Computed values

With r2SCAN, we obtain for GaAlSb2 in R3m a phonon-induced slope of Eg(T) at 300 K without thermal expansion of -0.26 meV/K, a band gap ZPR at fixed lattice parameters of -29 meV and a vibrational correction to the static bandgap at 300 K without lattice expansion of -89 meV.

With r2SCAN, we obtain for MgZn3S4 in P-43m a thermal-expansion term (dE_g/dT)_TE at 300 K of -0.08 meV/K, a ΔEg from zero-point lattice expansion of -26 meV and a thermal expansion contribution to the band gap renormalization at 300 K (including zero-point expansion) of -36 meV.

With r2SCAN, we obtain for beta-Ga2O3 in C2/m a phonon-induced slope of Eg(T) at 300 K without thermal expansion of -0.64 meV/K, a band gap ZPR at fixed lattice parameters of -480 meV and a vibrational correction to the static bandgap at 300 K without lattice expansion of -579 meV.